DFT results

r²SCAN run on intermetallic NbCu2CoAl2 (space group No. 51), +1% strain applied along the [010] axis finished: theoretical E_gap = 0.0 eV
r²SCAN run on BaNH11B2 (space group No. 62), (101) surface, terminated by 2 H, with half a layer of H and H beneath finished: surface energy per unit area = 0.2 J/m^2
GFN1-xTB (tight binding) run on InB6As7 (space group No. 146) finished: electron effective mass = 0.32 m_e
r²SCAN+rVV10 run on Ga2Bi2Se3Te3 (space group No. 160), at the lattice parameters of Bi2Sb2Se3Te3 finished: theoretical Eg^dir = 0.501 eV
r²SCAN run on TbTeF (space group P213) (remark: 4f levels left out) finished: theoretical E_gap = 2.9 eV
r²SCAN+D4 run on VSe2I2 (space group No. 12), (021) surface finished: surface energy per unit area = 0.1 J/m^2
r²SCAN run on gold indium sulfide AuInS2 (space group No. 84), +1% equibiaxial strain in (001) (remark: doubtful: it relaxed to a cell whose proportions differ from the given one's by over 8%) finished: theoretical E_gap = 3.1 eV
r²SCAN run on intermetallic Y3Au7Ga4 (space group No. 12) finished: real permittivity ε′ at 633 nm = -5.8, imaginary dielectric function ε2(633 nm) = 20
r²SCAN+rVV10 run on bismuth neptunium chloride BiNpCl6 (space group No. 148) finished: spontaneous magnetization = 0.20 T
r²SCAN run on Lu3As2Bi (space group No. 164) finished: volume per atom = 25 Å³/atom
r²SCAN+rVV10 run on Pbcn CaNb2O6(010) on R3c BiAlO3(11-20) finished: shortest nearest-neighbour distance across the interface = 1.88 Å
r²SCAN run on intermetallic AgAl3 (space group No. 166) finished: B0 = 97 GPa